Simulation summary

- wurtzite beryllium telluride: r2SCAN with spin-orbit coupling linear coefficient of the conduction edge's spin splitting in r2SCAN 0.16 eV Å, share of Rashba's pattern in the conduction edge's spins in r2SCAN 70 %, share of the conduction edge's spins on one axis in r2SCAN 96 %, overall share of the conduction edge's spins on one axis in r2SCAN 50 %, valley splitting of the valence edge in r2SCAN 0.000 meV